* 6H-Ba$_3$ZnSb$_2$O$_9$, electron carriers: r²SCAN+SOC absolute Seebeck coefficient S(T = 900 K) at doping level N = 1e+18 cm⁻³ -496 μV/K, absolute Seebeck coefficient S(T = 900 K) at doping level N = 1e+19 cm⁻³ -301 μV/K, absolute Seebeck coefficient S(T = 900 K) at doping level N = 1e+20 cm⁻³ -126 μV/K
* LiSr$_3$NbO$_6$ in R$\bar{3}$c, holes in the valence band: r²SCAN+SOC absolute Seebeck coefficient S(T = 900 K) at doping level N = 1e+18 cm⁻³ 849 μV/K, absolute Seebeck coefficient S(T = 900 K) at doping level N = 1e+19 cm⁻³ 651 μV/K, absolute Seebeck coefficient S(T = 900 K) at doping level N = 1e+20 cm⁻³ 452 μV/K, absolute Seebeck coefficient S(T = 900 K) at doping level N = 1e+21 cm⁻³ 256 μV/K
* ScInO$_3$ in P6$_3$/mmc, electron carriers: r²SCAN+SOC absolute Seebeck coefficient S(T = 900 K) at doping level N = 1e+18 cm⁻³ -492 μV/K, absolute Seebeck coefficient S(T = 900 K) at doping level N = 1e+19 cm⁻³ -297 μV/K, absolute Seebeck coefficient S(T = 900 K) at doping level N = 1e+20 cm⁻³ -126 μV/K
* BaSn(PO$_4$)$_2$ in C2/m, electron carriers: HSE06+SOC absolute Seebeck coefficient S(T = 900 K) at doping level N = 1e+18 cm⁻³ -588 μV/K, absolute Seebeck coefficient S(T = 900 K) at doping level N = 1e+19 cm⁻³ -391 μV/K, absolute Seebeck coefficient S(T = 900 K) at doping level N = 1e+20 cm⁻³ -205 μV/K, absolute Seebeck coefficient S(T = 900 K) at doping level N = 1e+21 cm⁻³ -82 μV/K
* Sr$_3$SnSe$_4$ in Pmm2, electron carriers: r²SCAN+SOC (remark: The undoped crystal's own electrons and holes change the coefficient by 10 μV/K or more up to 10¹⁸ per cm³ at 900 K, and the second set's often at heavier doping and lower temperature too. Those values hang on the gap, and on giving electrons and holes the same relaxation time. r2SCAN usually makes a gap too narrow. HSE06 gives these bands a gap of 0.98 eV) absolute Seebeck coefficient S(T = 900 K) at doping level N = 1e+18 cm⁻³ -450 μV/K, absolute Seebeck coefficient S(T = 900 K) at doping level N = 1e+19 cm⁻³ -304 μV/K, absolute Seebeck coefficient S(T = 900 K) at doping level N = 1e+20 cm⁻³ -126 μV/K
* Li3VO4·8H2O in P1, electrons: r²SCAN+SOC (remark: The electrons are so heavy that they may hop rather than move in bands, which the calculation assumes) absolute Seebeck coefficient S(T = 900 K) at doping level N = 1e+18 cm⁻³ -829 μV/K, absolute Seebeck coefficient S(T = 900 K) at doping level N = 1e+19 cm⁻³ -630 μV/K, absolute Seebeck coefficient S(T = 900 K) at doping level N = 1e+20 cm⁻³ -432 μV/K, absolute Seebeck coefficient S(T = 900 K) at doping level N = 1e+21 cm⁻³ -228 μV/K
* Zr$_4$O$_5$N$_2$ in I4cm, holes in the valence band: HSE06+SOC absolute Seebeck coefficient S(T = 900 K) at doping level N = 1e+18 cm⁻³ 755 μV/K, absolute Seebeck coefficient S(T = 900 K) at doping level N = 1e+19 cm⁻³ 557 μV/K, absolute Seebeck coefficient S(T = 900 K) at doping level N = 1e+20 cm⁻³ 358 μV/K, absolute Seebeck coefficient S(T = 900 K) at doping level N = 1e+21 cm⁻³ 156 μV/K
* PtIn$_6$Ga$_2$O$_8$ in Fm$\bar{3}$m, holes in the valence band: HSE06+SOC absolute Seebeck coefficient S(T = 900 K) at doping level N = 1e+18 cm⁻³ 809 μV/K, absolute Seebeck coefficient S(T = 900 K) at doping level N = 1e+19 cm⁻³ 624 μV/K, absolute Seebeck coefficient S(T = 900 K) at doping level N = 1e+20 cm⁻³ 425 μV/K, absolute Seebeck coefficient S(T = 900 K) at doping level N = 1e+21 cm⁻³ 223 μV/K
* ordered CdSnAs$_{1.5}$P$_{0.5}$ in C2, electron carriers: HSE06+SOC absolute Seebeck coefficient S(T = 900 K) at doping level N = 1e+18 cm⁻³ -238 μV/K, absolute Seebeck coefficient S(T = 900 K) at doping level N = 1e+19 cm⁻³ -115 μV/K
* CaCuSb in P63/mmc, holes: HSE06+SOC absolute Seebeck coefficient S(T = 900 K) at doping level N = 1e+18 cm⁻³ 1 μV/K, absolute Seebeck coefficient S(T = 900 K) at doping level N = 1e+19 cm⁻³ 29 μV/K, absolute Seebeck coefficient S(T = 900 K) at doping level N = 1e+20 cm⁻³ 97 μV/K
* ZnBeS2 in Cm, holes: HSE06+SOC absolute Seebeck coefficient S(T = 900 K) at doping level N = 1e+18 cm⁻³ 686 μV/K, absolute Seebeck coefficient S(T = 900 K) at doping level N = 1e+19 cm⁻³ 488 μV/K, absolute Seebeck coefficient S(T = 900 K) at doping level N = 1e+20 cm⁻³ 299 μV/K, absolute Seebeck coefficient S(T = 900 K) at doping level N = 1e+21 cm⁻³ 148 μV/K
* BiCuO$_3$ in Pnma, electron carriers: HSE06+SOC absolute Seebeck coefficient S(T = 900 K) at doping level N = 1e+18 cm⁻³ -779 μV/K, absolute Seebeck coefficient S(T = 900 K) at doping level N = 1e+19 cm⁻³ -584 μV/K, absolute Seebeck coefficient S(T = 900 K) at doping level N = 1e+20 cm⁻³ -386 μV/K, absolute Seebeck coefficient S(T = 900 K) at doping level N = 1e+21 cm⁻³ -191 μV/K
* Si$_3$C in P$\bar{4}$m2, electron carriers: r²SCAN+SOC (remark: The undoped crystal's own electrons and holes change the coefficient by 10 μV/K or more up to 10²⁰ per cm³ at 300 K, up to 10²⁰ at 600 K and up to 10²¹ at 900 K, and the second set's often at heavier doping and lower temperature too. Those values, of which some even have their sign reversed, hang on the overlap, and on giving electrons and holes the same relaxation time. r2SCAN can close a real gap. HSE06 gives these bands no gap) absolute Seebeck coefficient S(T = 900 K) at doping level N = 1e+18 cm⁻³ 50 μV/K, absolute Seebeck coefficient S(T = 900 K) at doping level N = 1e+19 cm⁻³ 49 μV/K, absolute Seebeck coefficient S(T = 900 K) at doping level N = 1e+20 cm⁻³ 37 μV/K, absolute Seebeck coefficient S(T = 900 K) at doping level N = 1e+21 cm⁻³ -46 μV/K
* Cs$_6$OCl$_4$ in R$\bar{3}$c, holes in the valence band: HSE06+SOC (remark: The holes are so heavy that they may hop rather than move in bands, which the calculation assumes) absolute Seebeck coefficient S(T = 900 K) at doping level N = 1e+18 cm⁻³ 820 μV/K, absolute Seebeck coefficient S(T = 900 K) at doping level N = 1e+19 cm⁻³ 622 μV/K, absolute Seebeck coefficient S(T = 900 K) at doping level N = 1e+20 cm⁻³ 423 μV/K, absolute Seebeck coefficient S(T = 900 K) at doping level N = 1e+21 cm⁻³ 219 μV/K
* BiNb$_3$O$_9$ in P2$_1$/m, holes in the valence band: HSE06+SOC absolute Seebeck coefficient S(T = 900 K) at doping level N = 1e+18 cm⁻³ 755 μV/K, absolute Seebeck coefficient S(T = 900 K) at doping level N = 1e+19 cm⁻³ 557 μV/K, absolute Seebeck coefficient S(T = 900 K) at doping level N = 1e+20 cm⁻³ 359 μV/K, absolute Seebeck coefficient S(T = 900 K) at doping level N = 1e+21 cm⁻³ 162 μV/K
* ordered Ba$_{0.5}$Ca$_{0.5}$O in Pnma, holes in the valence band: r²SCAN+SOC absolute Seebeck coefficient S(T = 900 K) at doping level N = 1e+18 cm⁻³ 760 μV/K, absolute Seebeck coefficient S(T = 900 K) at doping level N = 1e+19 cm⁻³ 561 μV/K, absolute Seebeck coefficient S(T = 900 K) at doping level N = 1e+20 cm⁻³ 364 μV/K, absolute Seebeck coefficient S(T = 900 K) at doping level N = 1e+21 cm⁻³ 178 μV/K
* AgZn$_2$GaTe$_4$ in I$\bar{4}$2m, holes in the valence band: HSE06+SOC absolute Seebeck coefficient S(T = 900 K) at doping level N = 1e+18 cm⁻³ 608 μV/K, absolute Seebeck coefficient S(T = 900 K) at doping level N = 1e+19 cm⁻³ 411 μV/K, absolute Seebeck coefficient S(T = 900 K) at doping level N = 1e+20 cm⁻³ 223 μV/K, absolute Seebeck coefficient S(T = 900 K) at doping level N = 1e+21 cm⁻³ 85 μV/K
* ordered ZnTe$_{0.5}$Se$_{0.5}$ in P$\bar{4}$m2, holes in the valence band: r²SCAN+SOC absolute Seebeck coefficient S(T = 900 K) at doping level N = 1e+18 cm⁻³ 624 μV/K, absolute Seebeck coefficient S(T = 900 K) at doping level N = 1e+19 cm⁻³ 428 μV/K, absolute Seebeck coefficient S(T = 900 K) at doping level N = 1e+20 cm⁻³ 245 μV/K, absolute Seebeck coefficient S(T = 900 K) at doping level N = 1e+21 cm⁻³ 109 μV/K
* ordered Ca$_2$Ge$_{0.5}$Si$_{0.5}$ in R$\bar{3}$m, electron carriers: HSE06+SOC absolute Seebeck coefficient S(T = 900 K) at doping level N = 1e+18 cm⁻³ -492 μV/K, absolute Seebeck coefficient S(T = 900 K) at doping level N = 1e+19 cm⁻³ -421 μV/K, absolute Seebeck coefficient S(T = 900 K) at doping level N = 1e+20 cm⁻³ -235 μV/K, absolute Seebeck coefficient S(T = 900 K) at doping level N = 1e+21 cm⁻³ -89 μV/K
* MgZn$_2$(AsO$_4$)$_2$ in P2$_1$/c, electron carriers: r²SCAN+SOC absolute Seebeck coefficient S(T = 900 K) at doping level N = 1e+18 cm⁻³ -517 μV/K, absolute Seebeck coefficient S(T = 900 K) at doping level N = 1e+19 cm⁻³ -320 μV/K, absolute Seebeck coefficient S(T = 900 K) at doping level N = 1e+20 cm⁻³ -142 μV/K
* Bi$_2$MoO$_6$ in Cmce, holes in the valence band: r²SCAN+SOC (remark: The undoped crystal's own electrons and holes change the coefficient by 10 μV/K or more up to 10¹⁹ per cm³ at 600 K and up to 10²⁰ at 900 K, and the second set's often at heavier doping and lower temperature too. Those values, of which some even have their sign reversed, hang on the gap, and on giving electrons and holes the same relaxation time. r2SCAN usually makes a gap too narrow) absolute Seebeck coefficient S(T = 900 K) at doping level N = 1e+18 cm⁻³ -203 μV/K, absolute Seebeck coefficient S(T = 900 K) at doping level N = 1e+19 cm⁻³ -174 μV/K, absolute Seebeck coefficient S(T = 900 K) at doping level N = 1e+20 cm⁻³ 228 μV/K, absolute Seebeck coefficient S(T = 900 K) at doping level N = 1e+21 cm⁻³ 249 μV/K
* InSbO$_4$ in P2$_1$/c, electron carriers: HSE06+SOC absolute Seebeck coefficient S(T = 900 K) at doping level N = 1e+18 cm⁻³ -458 μV/K, absolute Seebeck coefficient S(T = 900 K) at doping level N = 1e+19 cm⁻³ -264 μV/K, absolute Seebeck coefficient S(T = 900 K) at doping level N = 1e+20 cm⁻³ -101 μV/K
* Sr5Ta4O15 in P-3m1, holes: r²SCAN+SOC absolute Seebeck coefficient S(T = 900 K) at doping level N = 1e+18 cm⁻³ 764 μV/K, absolute Seebeck coefficient S(T = 900 K) at doping level N = 1e+19 cm⁻³ 566 μV/K, absolute Seebeck coefficient S(T = 900 K) at doping level N = 1e+20 cm⁻³ 371 μV/K, absolute Seebeck coefficient S(T = 900 K) at doping level N = 1e+21 cm⁻³ 196 μV/K
* ordered Ba$_{0.25}$Sr$_{0.75}$O in Cmmm, electron carriers: r²SCAN+SOC absolute Seebeck coefficient S(T = 900 K) at doping level N = 1e+18 cm⁻³ -655 μV/K, absolute Seebeck coefficient S(T = 900 K) at doping level N = 1e+19 cm⁻³ -457 μV/K, absolute Seebeck coefficient S(T = 900 K) at doping level N = 1e+20 cm⁻³ -265 μV/K, absolute Seebeck coefficient S(T = 900 K) at doping level N = 1e+21 cm⁻³ -104 μV/K
* BaAl$_2$(P$_2$O$_7$)$_2$ in P$\bar{1}$, electron carriers: HSE06+SOC absolute Seebeck coefficient S(T = 900 K) at doping level N = 1e+18 cm⁻³ -577 μV/K, absolute Seebeck coefficient S(T = 900 K) at doping level N = 1e+19 cm⁻³ -380 μV/K, absolute Seebeck coefficient S(T = 900 K) at doping level N = 1e+20 cm⁻³ -191 μV/K, absolute Seebeck coefficient S(T = 900 K) at doping level N = 1e+21 cm⁻³ -45 μV/K
* pyrite-type NiAs2 in Pa-3, electrons: r²SCAN+SOC (remark: The undoped crystal's own electrons and holes change the coefficient by 10 μV/K or more up to 10²¹ per cm³ at 300 K, up to 10²¹ at 600 K and up to 10²¹ at 900 K, and the second set's often at heavier doping and lower temperature too. Those values, of which some even have their sign reversed, hang on the overlap, and on giving electrons and holes the same relaxation time. r2SCAN can close a real gap. HSE06 gives these bands no gap) absolute Seebeck coefficient S(T = 900 K) at doping level N = 1e+18 cm⁻³ 40 μV/K, absolute Seebeck coefficient S(T = 900 K) at doping level N = 1e+19 cm⁻³ 40 μV/K, absolute Seebeck coefficient S(T = 900 K) at doping level N = 1e+20 cm⁻³ 37 μV/K, absolute Seebeck coefficient S(T = 900 K) at doping level N = 1e+21 cm⁻³ 8 μV/K
* Bi3SbTe6 in R-3m, holes: r²SCAN+SOC (remark: The undoped crystal's own electrons and holes change the coefficient by 10 μV/K or more up to 10¹⁹ per cm³ at 300 K, up to 10²⁰ at 600 K and up to 10²⁰ at 900 K, and the second set's often at heavier doping and lower temperature too. Those values hang on the gap, and on giving electrons and holes the same relaxation time. r2SCAN usually makes a gap too narrow. HSE06 gives these bands a gap of 0.12 eV) absolute Seebeck coefficient S(T = 900 K) at doping level N = 1e+18 cm⁻³ 12 μV/K, absolute Seebeck coefficient S(T = 900 K) at doping level N = 1e+19 cm⁻³ 29 μV/K, absolute Seebeck coefficient S(T = 900 K) at doping level N = 1e+20 cm⁻³ 141 μV/K, absolute Seebeck coefficient S(T = 900 K) at doping level N = 1e+21 cm⁻³ 94 μV/K
* ordered Cd$_{0.75}$Zn$_{0.25}$Se in P$\bar{4}$3m, holes in the valence band: r²SCAN+SOC absolute Seebeck coefficient S(T = 900 K) at doping level N = 1e+18 cm⁻³ 682 μV/K, absolute Seebeck coefficient S(T = 900 K) at doping level N = 1e+19 cm⁻³ 493 μV/K, absolute Seebeck coefficient S(T = 900 K) at doping level N = 1e+20 cm⁻³ 300 μV/K, absolute Seebeck coefficient S(T = 900 K) at doping level N = 1e+21 cm⁻³ 142 μV/K
* Lu2Si2O7 in C2/m, electrons: r²SCAN+SOC absolute Seebeck coefficient S(T = 900 K) at doping level N = 1e+18 cm⁻³ -544 μV/K, absolute Seebeck coefficient S(T = 900 K) at doping level N = 1e+19 cm⁻³ -348 μV/K, absolute Seebeck coefficient S(T = 900 K) at doping level N = 1e+20 cm⁻³ -164 μV/K
* BaLaCuTe$_2$Se in Cmcm, electron carriers: r²SCAN+SOC (remark: The undoped crystal's own electrons and holes change the coefficient by 10 μV/K or more up to 10¹⁸ per cm³ at 900 K, and the second set's often at heavier doping and lower temperature too. Those values hang on the gap, and on giving electrons and holes the same relaxation time. r2SCAN usually makes a gap too narrow. HSE06 gives these bands a gap of 1.22 eV) absolute Seebeck coefficient S(T = 900 K) at doping level N = 1e+18 cm⁻³ -520 μV/K, absolute Seebeck coefficient S(T = 900 K) at doping level N = 1e+19 cm⁻³ -368 μV/K, absolute Seebeck coefficient S(T = 900 K) at doping level N = 1e+20 cm⁻³ -182 μV/K
* Ba$_2$OBr$_2$ in Ibam, electron carriers: r²SCAN+SOC absolute Seebeck coefficient S(T = 900 K) at doping level N = 1e+18 cm⁻³ -572 μV/K, absolute Seebeck coefficient S(T = 900 K) at doping level N = 1e+19 cm⁻³ -375 μV/K, absolute Seebeck coefficient S(T = 900 K) at doping level N = 1e+20 cm⁻³ -188 μV/K
* ZnS in P3m1, holes in the valence band: HSE06+SOC absolute Seebeck coefficient S(T = 900 K) at doping level N = 1e+21 cm⁻³ 148 μV/K